Calculated properties

Within HSE06 hybrid DFT, a defect pair of N-site O and Ga-site C (ON–CGa) in wurtzite GaN in P6_3mc, No. 186 is found to have a trap level E_t − E_v (+2/+1) of 2.52 eV and a trap depth E_c − E_t (+2/+1) of 0.68 eV.
Within r2SCAN with HSE06 band edges, a N-site vacancy (VN) in orthorhombic Sr2PO3N in Pnma, No. 62 is found to have a trap level E_t − E_v (+2/+1) of 0.43 eV, a trap depth E_c − E_t (+2/+1) of 4.82 eV, a trap level E_t − E_v (+1/0) of 4.09 eV and a trap depth E_c − E_t (+1/0) of 1.16 eV.
Within DD-RSH-CAM, B-site Si (SiB) in hexagonal BaZn(BO3)F in P-6, No. 174 is found to have a trap level E_t − E_v (+1/0) of 4.74 eV, a trap depth E_c − E_t (+1/0) of 3.01 eV, a trap level E_t − E_v (0/−1) of 5.63 eV and a trap depth E_c − E_t (0/−1) of 2.12 eV.
Within HSE06 hybrid DFT, As-site Ge (GeAs) in cubic Mg3As2 in Ia-3, No. 206 (crystallographic site 8a located at 0, 0, 0) is found to have a trap level E_t − E_v (+1/0) of 0.16 eV, a trap depth E_c − E_t (+1/0) of 1.89 eV, a trap level E_t − E_v (0/−1) of 0.74 eV and a trap depth E_c − E_t (0/−1) of 1.31 eV.